Simulation summary

PTe (space group I4/mmm, no. 139)
functional: PET-OMat-S (machine-learned potential)
V/N: 26.0 Å³/atom

NbMoTe4 (space group C2/m)
functional: HSE06 hybrid DFT
theoretical electronic band gap: 0.00 eV

ordered Mg0.8Cd0.2S (space group I-4m2, no. 119)
functional: r2SCAN meta-GGA
modulus of rigidity: 20.2 GPa
Young's modulus E: 54.5 GPa
lateral contraction ratio ν: 0.35
ρ: 2.65 g/cm3
bulk modulus of elasticity: 59.9 GPa
universal elastic anisotropy index: 1.4

Cs3MoReO8 (space group R3m, no. 160)
functional: r2SCAN meta-GGA
Cs 5p PDOS per atom integrated over occupied states: 5.9
VBM-referenced center of mass of the occupied Cs 5p partial DOS: -5.96 eV
Mo 4d PDOS per atom integrated over occupied states: 3.5
VBM-referenced center of mass of the occupied Mo 4d partial DOS: -2.75 eV
Re 5d PDOS per atom integrated over occupied states: 3.9
VBM-referenced center of mass of the occupied Re 5d partial DOS: -5.10 eV